Simulation summary

| crystal | space group | system | theory | remark | result |
|---|---|---|---|---|---|
| thortveitite-type indium disilicate | - | uniaxial strain ε = +1% along [001] | SOGGA | - | lowest optical phonon frequency at Γ (imaginary shown as negative) 107.0 cm⁻¹ |
| InPS4 | I-4 | interstitial H | HSE06 | - | charge-state transition level (+/-) referenced to the VBM 2.11 eV; charge-state transition level (+/-) under the CBM 1.39 eV |
| Im-3m Ta(100) on Fm-3m LaMg3(100) | - | - | r²SCAN+rVV10 | - | interfacial work of separation 2.70 J/m2; closest atomic contact across the interface 2.93 angstrom; work function of Ta minus that of LaMg$_3$ 0.466 eV |
| K2NaInF6 | Fm-3m | - | r2SCAN | has imaginary modes; without LO-TO splitting | highest optical phonon frequency at Γ 536 cm⁻¹ |